Computed values

According to r²SCAN, Ta₂InS₄ (space group Imm2) has an absorptive part of the interband relative permittivity at 3 eV of 11 and an absorptive part of the interband relative permittivity at 5 eV of 9.2.
According to r²SCAN, Zn₉Ag₂Zr (space group R3̄m) has an absorptive part of the interband relative permittivity at 0.5 eV of 70, an absorptive part of the interband relative permittivity at 0.75 eV of 37, an absorptive part of the interband relative permittivity at 1 eV of 33, an absorptive part of the interband relative permittivity at 1.25 eV of 36, an absorptive part of the interband relative permittivity at 1.5 eV of 34 and an absorptive part of the interband relative permittivity at 2 eV of 27.
At the r²SCAN level, CaRh2GaSi (space group I4mm) shows an absorptive part of the interband relative permittivity at 0.5 eV of 37, an absorptive part of the interband relative permittivity at 0.75 eV of 23, an absorptive part of the interband relative permittivity at 1 eV of 14, an absorptive part of the interband relative permittivity at 1.25 eV of 15, an absorptive part of the interband relative permittivity at 1.5 eV of 23 and an absorptive part of the interband relative permittivity at 2 eV of 17.
At the r²SCAN level, Au₂Cu₂Si (space group Fmm2) shows an absorptive part of the interband relative permittivity at 0.5 eV of 17, an absorptive part of the interband relative permittivity at 0.75 eV of 18, an absorptive part of the interband relative permittivity at 1 eV of 31, an absorptive part of the interband relative permittivity at 1.25 eV of 34, an absorptive part of the interband relative permittivity at 1.5 eV of 32 and an absorptive part of the interband relative permittivity at 2 eV of 30.
At the r²SCAN level, CaCoSi2 (space group P21/m) shows an absorptive part of the interband relative permittivity at 0.5 eV of 22, an absorptive part of the interband relative permittivity at 0.75 eV of 21, an absorptive part of the interband relative permittivity at 1 eV of 20, an absorptive part of the interband relative permittivity at 1.25 eV of 22, an absorptive part of the interband relative permittivity at 1.5 eV of 21 and an absorptive part of the interband relative permittivity at 2 eV of 16.
At the r²SCAN level, Pt₂NiSc (space group I4/mmm) shows an absorptive part of the interband relative permittivity at 3 eV of 19 and an absorptive part of the interband relative permittivity at 5 eV of 9.1.
According to r²SCAN, CoNi₂Ge (space group I4/mmm) has an absorptive part of the interband relative permittivity at 3 eV of 11 and an absorptive part of the interband relative permittivity at 5 eV of 8.1.
According to r²SCAN, Au₂PtBa₄ (space group C2/m) has an absorptive part of the interband relative permittivity at 3 eV of 3.9 and an absorptive part of the interband relative permittivity at 5 eV of 4.1.
At the r²SCAN level, InNb₄C₂P (space group P6̄m2) shows an absorptive part of the interband relative permittivity at 3 eV of 18 and an absorptive part of the interband relative permittivity at 5 eV of 11.
According to r²SCAN+rVV10, Bi₄Zn₃AgBa₂ (space group P4̄m2) has an absorptive part of the interband relative permittivity at 0.5 eV of 11, an absorptive part of the interband relative permittivity at 0.75 eV of 11, an absorptive part of the interband relative permittivity at 1 eV of 15, an absorptive part of the interband relative permittivity at 1.25 eV of 14, an absorptive part of the interband relative permittivity at 1.5 eV of 12 and an absorptive part of the interband relative permittivity at 2 eV of 20.
According to r²SCAN, Zn₂IrSr₂ (space group C2/m) has an absorptive part of the interband relative permittivity at 0.5 eV of 49, an absorptive part of the interband relative permittivity at 0.75 eV of 34, an absorptive part of the interband relative permittivity at 1 eV of 28, an absorptive part of the interband relative permittivity at 1.25 eV of 21, an absorptive part of the interband relative permittivity at 1.5 eV of 18 and an absorptive part of the interband relative permittivity at 2 eV of 17.
At the r²SCAN level, Ga₂Mg₃Ba (space group C2/m) shows an absorptive part of the interband relative permittivity at 0.5 eV of 56, an absorptive part of the interband relative permittivity at 0.75 eV of 34, an absorptive part of the interband relative permittivity at 1 eV of 29, an absorptive part of the interband relative permittivity at 1.25 eV of 24, an absorptive part of the interband relative permittivity at 1.5 eV of 22 and an absorptive part of the interband relative permittivity at 2 eV of 21.
At the r²SCAN+rVV10 level, Ba₃Ge₂Sb₂ (space group Immm) shows an absorptive part of the interband relative permittivity at 0.5 eV of 15, an absorptive part of the interband relative permittivity at 0.75 eV of 17, an absorptive part of the interband relative permittivity at 1 eV of 17, an absorptive part of the interband relative permittivity at 1.25 eV of 13, an absorptive part of the interband relative permittivity at 1.5 eV of 11 and an absorptive part of the interband relative permittivity at 2 eV of 7.2.
At the r²SCAN level, Ca2Pt7AlAs3 (space group I-4m2) shows an absorptive part of the interband relative permittivity at 3 eV of 11 and an absorptive part of the interband relative permittivity at 5 eV of 6.9.
According to r²SCAN+rVV10, Bi₂AuBa₄ (space group R3̄m) has an absorptive part of the interband relative permittivity at 3 eV of 12 and an absorptive part of the interband relative permittivity at 5 eV of 8.0.
At the r²SCAN level, CoPrSi (space group P4/nmm) shows an absorptive part of the interband relative permittivity at 3 eV of 13 and an absorptive part of the interband relative permittivity at 5 eV of 9.7.
According to r²SCAN, Zn₅Ag₂La (space group Immm) has an absorptive part of the interband relative permittivity at 0.5 eV of 74, an absorptive part of the interband relative permittivity at 0.75 eV of 53, an absorptive part of the interband relative permittivity at 1 eV of 42, an absorptive part of the interband relative permittivity at 1.25 eV of 33, an absorptive part of the interband relative permittivity at 1.5 eV of 29 and an absorptive part of the interband relative permittivity at 2 eV of 16.
At the r²SCAN level, ZnScY (space group Pnma) shows an absorptive part of the interband relative permittivity at 0.5 eV of 54, an absorptive part of the interband relative permittivity at 0.75 eV of 49, an absorptive part of the interband relative permittivity at 1 eV of 40, an absorptive part of the interband relative permittivity at 1.25 eV of 30, an absorptive part of the interband relative permittivity at 1.5 eV of 23 and an absorptive part of the interband relative permittivity at 2 eV of 16.
According to r²SCAN+rVV10, La₆NSe₃S₂ (space group C2/m) has an absorptive part of the interband relative permittivity at 3 eV of 2.9 and an absorptive part of the interband relative permittivity at 5 eV of 6.1.
At the r²SCAN level, Pd₃MgCa₂Ge₄ (space group P4̄m2) shows an absorptive part of the interband relative permittivity at 0.5 eV of 78, an absorptive part of the interband relative permittivity at 0.75 eV of 40, an absorptive part of the interband relative permittivity at 1 eV of 27, an absorptive part of the interband relative permittivity at 1.25 eV of 22, an absorptive part of the interband relative permittivity at 1.5 eV of 17 and an absorptive part of the interband relative permittivity at 2 eV of 7.8.
At the r²SCAN level, Ti2Ta2VB6 (space group Cmmm) shows an absorptive part of the interband relative permittivity at 0.5 eV of 62, an absorptive part of the interband relative permittivity at 0.75 eV of 46, an absorptive part of the interband relative permittivity at 1 eV of 38, an absorptive part of the interband relative permittivity at 1.25 eV of 34, an absorptive part of the interband relative permittivity at 1.5 eV of 25 and an absorptive part of the interband relative permittivity at 2 eV of 19.
According to r²SCAN, Zn₆Au₂Ag (space group C2/m) has an absorptive part of the interband relative permittivity at 0.5 eV of 64, an absorptive part of the interband relative permittivity at 0.75 eV of 33, an absorptive part of the interband relative permittivity at 1 eV of 29, an absorptive part of the interband relative permittivity at 1.25 eV of 24, an absorptive part of the interband relative permittivity at 1.5 eV of 18 and an absorptive part of the interband relative permittivity at 2 eV of 13.
According to r²SCAN, Al₂IrCr₂B₂ (space group Cmmm) has an absorptive part of the interband relative permittivity at 0.5 eV of 15, an absorptive part of the interband relative permittivity at 0.75 eV of 6.2, an absorptive part of the interband relative permittivity at 1 eV of 12, an absorptive part of the interband relative permittivity at 1.25 eV of 20, an absorptive part of the interband relative permittivity at 1.5 eV of 22 and an absorptive part of the interband relative permittivity at 2 eV of 18.
At the r²SCAN level, Ho₅Ge₃C (space group P6₃/mcm) shows an absorptive part of the interband relative permittivity at 0.5 eV of 24, an absorptive part of the interband relative permittivity at 0.75 eV of 16, an absorptive part of the interband relative permittivity at 1 eV of 24, an absorptive part of the interband relative permittivity at 1.25 eV of 28, an absorptive part of the interband relative permittivity at 1.5 eV of 17 and an absorptive part of the interband relative permittivity at 2 eV of 13.
According to r²SCAN, BaAuIn2Si (space group I4mm) has an absorptive part of the interband relative permittivity at 0.5 eV of 47, an absorptive part of the interband relative permittivity at 0.75 eV of 16, an absorptive part of the interband relative permittivity at 1 eV of 8.7, an absorptive part of the interband relative permittivity at 1.25 eV of 14, an absorptive part of the interband relative permittivity at 1.5 eV of 20 and an absorptive part of the interband relative permittivity at 2 eV of 27.
At the r²SCAN level, ScAgTe₂O₈ (space group Cmmm) shows an absorptive part of the interband relative permittivity at 3 eV of 1.4 and an absorptive part of the interband relative permittivity at 5 eV of 1.9.
According to r²SCAN, SnPt₆Ba₂As (space group C2/m) has an absorptive part of the interband relative permittivity at 3 eV of 10 and an absorptive part of the interband relative permittivity at 5 eV of 5.5.
At the r²SCAN level, Zn₂Rh₅Hf (space group I4/mmm) shows an absorptive part of the interband relative permittivity at 3 eV of 16 and an absorptive part of the interband relative permittivity at 5 eV of 7.8.
According to r²SCAN, CoFeNbTi (space group F4̄3m) has an absorptive part of the interband relative permittivity at 3 eV of 22 and an absorptive part of the interband relative permittivity at 5 eV of 12.
According to r²SCAN, La2Rh3ZnGa4 (space group P-4m2) has an absorptive part of the interband relative permittivity at 3 eV of 9.0 and an absorptive part of the interband relative permittivity at 5 eV of 6.3.
At the r²SCAN level, Ag₁₅Pd₂Ba₂ (space group R3̄m) shows an absorptive part of the interband relative permittivity at 0.5 eV of 111, an absorptive part of the interband relative permittivity at 0.75 eV of 48, an absorptive part of the interband relative permittivity at 1 eV of 30, an absorptive part of the interband relative permittivity at 1.25 eV of 25, an absorptive part of the interband relative permittivity at 1.5 eV of 16 and an absorptive part of the interband relative permittivity at 2 eV of 8.7.
According to r²SCAN, GaAu₆Sr (space group R3̄m) has an absorptive part of the interband relative permittivity at 0.5 eV of 68, an absorptive part of the interband relative permittivity at 0.75 eV of 62, an absorptive part of the interband relative permittivity at 1 eV of 35, an absorptive part of the interband relative permittivity at 1.25 eV of 26, an absorptive part of the interband relative permittivity at 1.5 eV of 28 and an absorptive part of the interband relative permittivity at 2 eV of 17.